Simulation summary

DFT-r2SCAN run on WCrCo2 [P4/mmm] finished: net spin moment = 0.0 μ_B/atom
DFT-r2SCAN run on Sc2Rh6B [Fm-3m] finished: atomic volume = 14 Å³ per atom
r²SCAN+rVV10 with HSE06 band edges run on PtSTe on PtSeS (remark: this method failed a lab check: barrier for holes) finished: valence band offset ΔEv (positive if lower in the top layer) = -1.40 eV
DFT-r2SCAN run on LiGe [I41/amd] finished: Im ε_inter at ħω = 0.5 eV = 65, Im ε_inter at ħω = 0.75 eV = 43, Im ε_inter at ħω = 1 eV = 32, Im ε_inter at ħω = 1.25 eV = 22, Im ε_inter at ħω = 1.5 eV = 21, Im ε_inter at ħω = 2 eV = 26
r²SCAN+U run on MgMnSi2O6 [C2/c] finished: effective mass of electrons = 0.45 m_0
r²SCAN+U run on V2SiO4 [Fd-3m] finished: calculated volume deformation potential aV of the bandgap = 2.22 eV, dE_g/dP = -10.9 meV per GPa, calculated direct-gap volume deformation potential aV = 2.22 eV, relative change in magnetic moments Δm/m at ΔV/V = +1% = 0.28 %
DFT-r2SCAN run on LaPaN2Te [I4mm] finished: principal EFG component Vzz at the N site = 1.33 ×10²¹ V/m², η of the EFG at N = 0.49, magnitude of e²qQ/h at the N site = 0.658 MHz, N NQR frequency ν_NQR (highest line) = 0.573 MHz, principal EFG component Vzz at the Te site = 1.20 ×10²¹ V/m², η of the EFG at Te = 0.00
DFT-HSE06 run on CsGeSbI6 [P312], at 3 GPa finished: unit cell dimension a = 7.637 Å, unit-cell edge length c = 7.336 Å, ρ = 4.879 g/cc, mean nearest-neighbour distance = 3.010 Å, minimum first-shell coordination distance d_min of Sb = 2.976 Å, maximum first-shell Sb–neighbour separation r_max = 2.976 Å